According to at 0 K, r²SCAN, rhombohedral BaTiO3 [R3m] has a max. clamped EO coefficient r<sub>ij</sub> of 26.95 pm/V, a maximum clamped EO figure of merit n³r/ε<sub>r</sub> (ε<sub>r</sub> in the field direction) of 11.29 pm/V and a clamped n³r along the optimal direction of 309.9 pm/V.